compound  space group  functional  volume of the unit cell (30 atoms) [Å³]
Cu8GeS6  Pmn21  DFT-r2SCAN  488.7